Calculated properties

| formula | symmetry | theory | Wulff shape elongation | degree of flatness of the equilibrium particle shape | area fraction of the dominant facet family in the Wulff shape [%] | weighted surface energy of the Wulff shape [J m⁻²] | energy of formation for a particle 5 nanometres in size [eV atom⁻¹] | equilibrium crystal shape (ECS) sphericity Ψ |
|---|---|---|---|---|---|---|---|---|
| monoclinic HfTa2Se6 | No. 12 | r²SCAN+rVV10 | 1.14 | 2.46 | 53 | 0.339 | -1.023 | 0.76 |
| InTi3N2 | P63/mmc | r2SCAN | 1.19 | 1 | 40 | 1.696 | -1.272 | 0.93 |